Zn8Se4TeS3 (R3m, #160) by AM05 (remark: doubtful: it includes the strain energy of another functional's geometry) -> energy of mixing from Zn2SeTe and Zn2SeS in the R3m structure 13.38 meV/atom